First-principles data

Ba2 Se5 Sn1 Te1 [No. 36] / r²SCAN+rVV10 / mean Bader charge (Ba): 1.48 e / mean Bader charge (Sn): 1.07 e / mean Bader charge (Te): 0.51 e / mean Bader charge (Se): -0.91 e
Ir1 Ni14 Zn1 [No. 38] / r²SCAN / field gradient Vzz (Zn): -3.81 ×10²¹ V/m² / field gradient's asymmetry (Zn): 0.07 / quadrupole coupling size (Zn): 11.2 MHz / highest NQR line (Zn): 3.37 MHz
Ga1 Mg5 Pd4 [No. 123] / r²SCAN / formation energy: -0.61 eV per atom
Ti2WGa2 [P4/mbm] / r²SCAN / electrons per atom (filled shells, Ga 4p): 2.5 / band centre from the Fermi level (filled shells, Ga 4p): -2.70 eV